* VFeIr$_{2}$ (P4/mmm): r2SCAN N(E$_{F}$) with SOC 0.93 per eV per atom, spin-orbit-corrected cohesive energy E$_{coh}$ 5.90 eV atom⁻¹
* BiInV$_{2}$O$_{8}$ (P$\bar{3}$m1): r2SCAN modulus of rigidity 27.9 GPa, E-modulus 77.0 GPa, Poisson ratio 0.38, theoretical density 5.08 g/cc, hydrostatic bulk modulus 105 GPa, A$_{U}$ 0.87
* Ag2BeSnSe4 (I-4), holes: r2SCAN + SOC (remark: The undoped crystal's own electrons and holes change the coefficient by 10 μV/K or more up to 10¹⁸ per cm³ at 900 K, and the second set's often at heavier doping and lower temperature too. Those values hang on the gap, and on giving electrons and holes the same relaxation time. r2SCAN usually makes a gap too narrow. HSE06 gives these bands a gap of 1.39 eV) thermopower S with 1e+18 carriers/cm³ at 900 K 384 μV K⁻¹, thermopower S with 1e+19 carriers/cm³ at 900 K 546 μV K⁻¹, thermopower S with 1e+20 carriers/cm³ at 900 K 356 μV K⁻¹, thermopower S with 1e+21 carriers/cm³ at 900 K 176 μV K⁻¹
* ZrTaIr$_{2}$ (Pm): r2SCAN E$_{form}$ -0.8 eV atom⁻¹